crystal, symmetry, case, theory, remark, result
Ta₂SrRaO₇, Immm, -, r2SCAN with spin–orbit coupling, -, VB spin splitting 0.00 meV; k-linear spin-splitting coefficient of the valence band 0.00 eV Å; spin splitting of the conduction band 0.00 meV; k-linear conduction-band spin-splitting coefficient 0.00 eV Å
Sn₂InCuCo₂Ta₂Hf, P3m1, "(0001)-oriented surface, NM calculation", r2SCAN, may be polar, surface energy 1.85 J/m^2
Y₃AsSe₂, P-3m1, -, r2SCAN, -, mean atomic volume 24.2 A^3/atom
AgMgS₂O₈, P-1, -, r2SCAN, -, mean Bader charge on silver atoms 1.10 e; mean Bader charge on magnesium atoms 1.80 e; mean Bader charge on sulfur atoms 4.10 e; mean Bader charge on oxygen atoms -1.39 e